Simulation summary

pyrochlore Bi2Os2O7, spin-restricted by r2SCAN → D_calc 10.90 g/cm³, cohesive energy of the solid 4.83 eV per atom, Fermi-level density of states 0.259 per eV per atom